{"formula": "tetragonal TaAgAl2", "sg": "P4/mmm", "xc": "r2SCAN", "formation energy [eV per atom]": -0.16}
{"formula": "interface between Na (110) and C54-type TiSi2 (111)", "xc": "r2SCAN+rVV10", "work of separation [J/m²]": 1.19, "work of adhesion (at most twice the metal's surface energy) [J/m²]": 0.53, "contact angle [degrees]": 0, "spacing [Å]": 1.89}
{"formula": "rhombohedral La2ZnPtO6", "sg": "R-3", "xc": "MACE-MPA-0 (machine-learned potential)", "lowest optical phonon at the zone centre (negative if imaginary) [cm⁻¹]": 24.34}
{"formula": "orthorhombic AgCrZrS4", "sg": "Imma", "xc": "r2SCAN", "mean spins with what they induce (Cr) [μB]": 3}
{"formula": "cubic GeTe", "sg": "Fm-3m", "xc": "revPBE+D3", "lattice constant a [Å]": 5.881, "expt.": "a = 6.01 Å (rocksalt)"}
{"formula": "GeF2", "sg": "Pnma", "xc": "HSE06", "computed least direct gap [eV]": 5.50, "computed band gap with spin-orbit coupling [eV]": 5.20}
{"formula": "rhombohedral Ba2Pd6BSb", "sg": "R-3m", "xc": "r2SCAN", "states at the Fermi level [per eV per atom]": 0.44}
{"formula": "tetragonal NaHf2Al7Si", "sg": "P4/nmm", "xc": "r2SCAN", "volume [Å³ per atom]": 17.9}
{"formula": "monoclinic Pd3PtBi4", "sg": "Cm", "xc": "r2SCAN", "permittivity at 633 nm (ε1)": -8.6, "permittivity at 633 nm (ε2)": 28}
{"formula": "half-Heusler NbIrGe", "case": "temperature: 300, grain: 20", "xc": "r2SCAN+rVV10", "lattice thermal conductivity in its best direction at 300 K by the Boltzmann equation in r2SCAN [W/(m K)]": 33.23, "mean lattice thermal conductivity with one isotope of each element at 300 K by the Boltzmann equation in r2SCAN [W/(m K)]": 35.12, "share of the heat-carrying phonons' scattering that is by four-phonon collisions at 300 K by the Boltzmann equation in r2SCAN [%]": 3.5, "free path beyond which half of the heat is carried at 300 K by the Boltzmann equation in r2SCAN [nm]": 70.1, "lattice thermal conductivity along a at 300 K by the Boltzmann equation in r2SCAN [W/(m K)]": 33.23, "lattice thermal conductivity along b at 300 K by the Boltzmann equation in r2SCAN [W/(m K)]": 33.23}
{"formula": "rhombohedral Tl3Ce3TiS8", "sg": "R-3m", "xc": "r2SCAN+rVV10", "mean Bader basin volume (Tl) [Å³]": 30.9, "mean Bader basin volume (Ce) [Å³]": 20.4, "mean Bader basin volume (Ti) [Å³]": 9.5, "mean Bader basin volume (S) [Å³]": 30.2}
{"formula": "Nb5C4N", "sg": "P-6m2", "xc": "r2SCAN", "volume [Å³ per atom]": 11.2}
{"formula": "monoclinic Sr2Ca2Ga3", "sg": "C2/m", "xc": "r2SCAN", "formation energy [eV per atom]": -0.39}
{"formula": "monoclinic K5AuBr4", "sg": "C2/m", "xc": "r2SCAN", "lowest optical phonon at the zone centre (negative if imaginary) [cm⁻¹]": 35.80, "mean electronic relative permittivity": 2.688, "long-wavelength refractive index (mean over directions)": 1.640}
{"formula": "In_(Ge,Si) at the PtSi(110)/Si0.5Ge0.5(111) interface", "case": "incorporated dose: 1.25x10^14 at/cm2", "xc": "r2SCAN", "remark": "the Fermi level reaches a band edge; an idealized interface; this method failed its lab check", "shift of the electron barrier (doped less clean) [eV]": 0.00}
{"formula": "trigonal Na6OSe2", "sg": "P-3m1", "xc": "r2SCAN", "r2SCAN gap without the coupling [eV]": 2.10}